1. rock-salt CaO, 10 GPa: PBE0 computed E_g (direct) 6.842 eV; vs experimental value: CaO (NaCl structure, Fm-3m) at ambient pressure: smallest direct gap = 6.88 eV (2 K, at X)